Computed values

r2SCAN+rVV10 run on orthorhombic Ir3Si4 (100) on top of orthorhombic TiP2S6 (100) finished: smallest cross-interface atomic separation = 2.13 angstrom, potential step due to the interface dipole = -0.39 eV
DFT-r2SCAN run on Sc2Zr3WN6 (C2/m, monoclinic) finished: volume per atom = 11 Å³ per atom
DFT (LDA) run on MgZn2Al2 (I4/mmm, tetragonal), nickel atom occupying a zinc lattice site, 1 out of 10 finished: average DOS within approximately ±0.4 eV of the Fermi level = 0.357 states/eV per atom
DFT-r2SCAN run on Co5Ge (Cmmm) (remark: without LO-TO splitting) finished: highest phonon wavenumber at q = 0 (without LO–TO splitting) = 266 cm⁻¹
optPBE-vdW run on ilmenite-type SnTiO3 (R-3, rhombohedral), two-dimensional crystal, 1-layer-thick film finished: conduction band minimum below the vacuum level = 3.3 eV
r2SCAN + SOC run on Y2O2(O2) (C2/m, monoclinic), electrons as charge carriers finished: maximum S²σ/τ at 300 K = 23 ×10¹⁰ W/(m K² s), maximum S²σ/τ at 600 K = 44 ×10¹⁰ W/(m K² s), maximum S²σ/τ at 900 K = 50 ×10¹⁰ W/(m K² s)
DFT-r2SCAN run on Ba(AsF6)F (P-1, triclinic) finished: electron–LO-phonon coupling constant αe = 7.10, hole Fröhlich coupling constant = 21.0, average longitudinal optical (LO) phonon energy = 31 meV
DFT-r2SCAN run on RuInSn2 (Cmcm) finished: nearest-neighbour Ru–Sn distance = 2.76 angstrom, nearest-neighbour Ru–In distance = 2.79 angstrom
DFT-PBEsol run on Ag2SiTe3 (Cc, monoclinic) (remark: doubtful: the gap is so narrow that the bands may be inverted) finished: hole effective mass mh* harmonically averaged over directions = 0.192 mₑ
DFT-r2SCAN run on D019 Co3Pt finished: 400–700 nm absorption cross section per volume of a sphere in water in the small-particle limit = 10 μm²/μm³, 700–1350 nm absorption cross section per volume of a sphere in water in the small-particle limit = 3.4 μm²/μm³
r2SCAN+rVV10 run on Ge–Te–S glass (27 at.% Ge, 38 at.% Te and 35 at.% S) (remark: a learned potential made the glass) finished: density (d) = 4.244 g cm⁻³, elastic modulus = 19.054 GPa, CN_avg = 2.567, average bond distance = 2.443 angstrom, formation energy relative to the pure elements = -0.118 eV atom⁻¹
r2SCAN+rVV10 run on In2CrTe6 (P1) finished: E_form = -0.3 eV atom⁻¹
evGW0@r2SCAN run on CdPbF6 (R-3, rhombohedral), at 6 GPa finished: calculated bandgap energy = 5.8 eV
TASK run on Nb2WSe2Te4 (P3m1, trigonal) finished: average DOS within approximately ±0.4 eV of the Fermi level = 0.535 states/eV per atom
DFT-r2SCAN run on Ca4Pd2Cu (Cm, monoclinic) finished: E_form = -0.4 eV atom⁻¹
DFT (LDA) run on RbLiPdF6 (P312, trigonal) finished: mean electronic dielectric constant ε∞ = 2.276, polarization-averaged long-wavelength refractive index = 1.509, birefringence Δn (ne − no) = -0.056
DFT-HSE06 run on Ni3Mn2Cr(PO4)6 (P1, triclinic) finished: calculated smallest direct gap = 0.57 eV
r2SCAN+rVV10 run on PtSe2O5 (C2/c, monoclinic), for T = 300 K finished: phonon thermal conductivity in the a direction inside one 100 nm grain = 1.6 W/mK, lattice thermal conductivity κL of an individual 100 nm crystallite along the b axis = 2.5 W/mK, c-axis lattice thermal conductivity of a single 100 nm grain = 4.2 W/mK
DFT-r2SCAN run on Ca2Au6Si3 (P-62m) finished: unscreened free-electron (Drude) plasma energy = 4.32 eV, minimum unscreened plasma energy over polarizations = 3.47 eV, lowest-energy plasmon = 11.72 eV, −ε′/ε″ (633 nm) = 0.36, solar absorptance at zero transmittance = 37 %, fraction of daylight transmitted by a 10-nm-thick film = 28 %
r2SCAN+rVV10 shifted to the HSE06 gap run on SrCaCdBr6 (P-31c) finished: photon energy at which the direct absorption coefficient reaches 1 μm⁻¹ = 4.78 eV, calculated absorption onset relative to the band gap = 0.09 eV, photon energy at which the direct absorption coefficient reaches 10 μm⁻¹ = 5.16 eV, α at 589 nm (direct transitions only) = 0.00 per μm, ideal PCE at 0.5 μm absorber thickness (direct transitions only) = 0.0 %
DFT-r2SCAN run on GdNi2P2 (I4/mmm) finished: centre of gravity of the occupied P 3p states with respect to the Fermi energy = -5.20 eV
r2SCAN+rVV10 with HSE06 band edges run on 1L-TiS3/Au (100) interface (remark: this method failed a lab check: a barrier's change between two contacts, against spectra) finished: n-type SBH = 0.258 eV, p-type SBH = 0.857 eV
DFT-r2SCAN run on Ba2CaMgAl2F14 (C2/c), at 600 K finished: a-axis lattice thermal conductivity = 0.98 W/mK, lattice thermal conductivity along the b axis = 1.2 W/mK, κph ∥ c = 1.1 W/mK
DFT-r2SCAN run on YIrO5 (C2/c, monoclinic) finished: unscreened free-electron (Drude) plasma energy = 1.38 eV, minimum unscreened plasma energy over polarizations = 1.14 eV, lowest-energy plasmon = 8.75 eV, solar absorptance at zero transmittance = 70 %, fraction of daylight transmitted by a 10-nm-thick film = 44 %, width of the hyperbolic region = 0.58 eV
r2SCAN+rVV10 with HSE06 band edges run on Bi6TeO12 (R-3), F on O's site, site 18f at 0.04 0.2 0.39, in the growth that favours it most finished: formation energy (EF = Eg/2) = 0.32 eV
DFT-HSE06 run on CoRuO4 (P21/c, monoclinic) finished: calculated smallest direct gap = 1.68 eV
DFT-r2SCAN run on Ta2Nb10InSn3 (Pmmm, orthorhombic) finished: interband ε2 at 3 eV = 20, interband ε2 at 5 eV = 9.8
rVV10 run on Ru3Al5 (I4mm, tetragonal) finished: average DOS within approximately ±0.2 eV of the Fermi level = 0.350 states/eV per atom
DFT-r2SCAN run on MgZn2-type ErOs2 finished: interband ε2 at 3 eV = 21, interband ε2 at 5 eV = 10
DFT-PBEsol run on In7NP6 (I-4m2, tetragonal) finished: elastic Debye temperature θD = 297.1 K
r2SCAN+rVV10 run on C32H22F2N6NiS4 (P-1, triclinic) finished: me* at 11° from b = 15 mₑ, me* at 8° from the (100) plane normal = 19 mₑ, conduction-band effective mass at 11° from the normal to the (001) plane = 39 mₑ
r2SCAN+rVV10 with HSE06 band edges run on NbS4 (C2/c), F on S's site, site 8f at 0.23 0.31 0.76 (remark: further charges may be stable) finished: ZPL energy for electron capture by the 0 charge state = 1.11 eV, Franck–Condon relaxation energy on electron trapping by the 0 charge state = 0.15 eV, average phonon energy for electron capture in charge state 0 = 36 meV, Huang–Rhys factor S (lower bound, electron capture, q = 0) = 4.3, classical barrier height Eb for radiationless electron capture at defect charge 0 = 1.51 eV, emission maximum assuming radiative electron capture by a center of charge 0 = 0.96 eV